DFT results

## VMoRhPt (Pmmm)
r2SCAN results
CIE 1976 lightness: 85
a*: 1
CIE 1976 b* coordinate: 1
CIELAB chroma C*: 1

## PtBiAs (P213)
r2SCAN results
density of states at the Fermi energy: 0.12 per eV per atom

## Li3CuNi2O6 (C2/m)
r2SCAN+U results
conduction-band density-of-states effective mass: 5.7 m_e
300 K effective density of conduction-band states N_C: 3.5e+20 per cm³
spacing of the two lowest conduction bands in the spin channel of the CBM: 0.01 eV
m_h*: 1.8 m_e
hole DOS mass m_dh: 3.2 m_e
300 K effective density of valence-band states N_V: 1.4e+20 per cm³

## Rb3GePSe7 (P-1), hydrogen interstitial defect, in the growth that favours it most
r2SCAN+rVV10 with HSE06 band edges results
remark: further charges may be stable
formation energy at the VBM for charge state +1: 0.47 eV
formation energy at the VBM for charge state -1: 2.90 eV

## Cu2TlGaSe4 (I-4)
LDA results
formation energy from the elements: -0.33 eV per atom

## Ta4Ni3PtSi4 (P-43m)
SCAN results
remark: doubtful: it includes the strain energy of another functional's geometry
formation energy from the elements: -0.40 eV per atom

## BaSi on AlAs(110)
r2SCAN results
interface energy per unit area: -0.21 J m⁻²

## Pt2Si3 (P63/mmc)
r2SCAN results
density: 9.91 g/cm3

## AlTa3O9 (C2/c)
HSE06 results
calculated VBM–CBM gap: 5.00 eV

## Sr2ZnIn3 (Pmm2)
r2SCAN results
ε_2 at 3 eV excluding the intraband (Drude) term: 11
ε_2 at 5 eV excluding the intraband (Drude) term: 4.1

## KNaPb2As2 (P3m1)
r2SCAN+rVV10 shifted to the HSE06 gap results
long-wavelength refractive index: 3.45
ε_inf: 11.9
refractive index n (λ = 589 nm): 4.32
double refraction at long wavelengths: 0.364
birefringence (λ = 589 nm): 1.161
photon energy hν at the 1 per micron onset of direct absorption: 0.79 eV

## Na2TeO3 (P21/c)
r2SCAN results
averaged Na self-IFC: 50 N/m
averaged Te self-IFC: 519 N/m
averaged O self-IFC: 182 N/m

## R-3m RbLuO2(0001) with a P63/mmc Zr(0001) overlayer
r2SCAN+rVV10 results
remark: this method failed a lab check: work of separation
ideal work of separation: 0.36 J m⁻²

## BaMgIn3 (I-4m2), +1% biaxial strain in the (001) plane, other dimensions held
r2SCAN results
remark: without LO-TO splitting
highest Γ-point phonon frequency: 186 1/cm

## MnRu5Ir6 (Cmmm)
r2SCAN results
nearest-neighbour Ru–Ru distance: 2.62 Å
shortest Ru–Ir bond length: 2.66 Å
shortest Mn–Ir bond length: 2.70 Å

## Y3Ni4In4 (Immm)
r2SCAN results
density of states at the Fermi energy: 0.67 per eV per atom

## P-4m2 InGaAs2(112) [zincblende (110)] on P-4m2 AlInP2(100) [zincblende (110)], fit 3
r2SCAN+rVV10 results
remark: not checked against measurements
VBM of InGaAs2 relative to AlInP2: 0.67 eV
CBM of InGaAs2 relative to AlInP2: -0.89 eV

## CaAlH5 (P21/c), holes
HSE06 with spin–orbit coupling results
Seebeck coefficient S at T = 300 K and doping concentration 1e+18 cm⁻³: 472 uV/K
Seebeck coefficient S at T = 300 K and doping concentration 1e+19 cm⁻³: 276 uV/K
Seebeck coefficient S at T = 300 K and doping concentration 1e+20 cm⁻³: 108 uV/K
Seebeck coefficient S at T = 300 K and doping concentration 1e+21 cm⁻³: 52 uV/K

## Y3Ir3Al (Cmcm)
r2SCAN results
unscreened free-carrier plasma energy ħω_p: 2.91 eV
minimum unscreened plasma energy over polarizations: 2.10 eV
energy of the lowest plasmon mode: 12.91 eV
localized surface plasmon resonance quality factor −ε_1/ε_2 at 633 nm: 0.19
solar absorptance α_s (opaque): 44 %
visible transmittance T_vis at a film thickness of 10 nm: 31 %

## KAuF6 (R-3), on the lattice of RbAuF6
PBEsol results
lowest zone-center optical phonon frequency (negative if imaginary): 36.14 1/cm
one-third of the trace of the high-frequency dielectric tensor: 2.367
polarization-averaged long-wavelength refractive index: 1.538
signed birefringence (n_ε − n_ω): 0.039

## Mg2FeGe2 (C2/m)
r2SCAN results
Fe 3d orbital occupancy per atom: 6.9
normalized first moment of the occupied Fe 3d projected density of states about E_F: -2.47 eV
Ge 4s orbital occupancy per atom: 1.6
normalized first moment of the occupied Ge 4s projected density of states about E_F: -8.94 eV
Ge 4p orbital occupancy per atom: 3.7
normalized first moment of the occupied Ge 4p projected density of states about E_F: -3.26 eV

## V3O4 (C2/c)
r2SCAN+U results
maximum magnetic moment on an individual atom: 2.06 Bohr magnetons
saturation magnetisation μ_0M_s: 0.00 T
magnetic energy difference ΔE = E_other − E_FM (lowest-energy other order): -157 meV per magnetic atom

## RbCrVCl6 (P-31c)
TASK results
magnetic moment per atom: 0.67 μB/atom

## HfRhCu2(210) surface (F-43m)
r2SCAN+rVV10 results
work function Φ: 4.23 eV

## BeZnSi2As4 (I-4), Cu on Be's site
r2SCAN, against HSE06's band edges results
acceptor ionisation energy (E_A − E_V): 0.22 eV
depth of the defect's deepest level from the nearer band edge: 0.22 eV
defect-related photoluminescence (PL) peak energy: 1.48 eV
classical energy barrier to non-radiative capture at the defect: 8.96 eV

## Bi15Zr16SbO56 (R-3m)
r2SCAN results
atomic volume: 14.3 Å³/atom

## Sr2Sn2Bi (P4/mbm)
r2SCAN+rVV10 results
unscreened free-carrier plasma energy ħω_p: 3.42 eV
minimum unscreened plasma energy over polarizations: 3.26 eV
energy of the lowest plasmon mode: 12.14 eV
localized surface plasmon resonance quality factor −ε_1/ε_2 at 633 nm: 0.32
solar absorptance α_s (opaque): 46 %
visible transmittance T_vis at a film thickness of 10 nm: 28 %

## YNiSn4 (Cmmm)
r2SCAN results
formation energy from the elements: -0.35 eV per atom

## Sc9HfIn2 (P4/mmm)
r2SCAN results
density of states at the Fermi energy: 0.74 per eV per atom

## TiGe (P213)
PBEsol results
lowest zone-center optical phonon frequency (negative if imaginary): 62.45 1/cm

## Pd4InBi (C2/m)
r2SCAN results
bulk elastic modulus: 126 GPa

## SrRhPtGe2 (P4/nmm)
r2SCAN results
shear modulus: 48.2 GPa
tensile modulus: 127 GPa
Poisson ratio (ν): 0.31
density: 9.20 g/cm3
bulk modulus: 114 GPa
Ranganathan–Ostoja-Starzewski anisotropy index: 0.17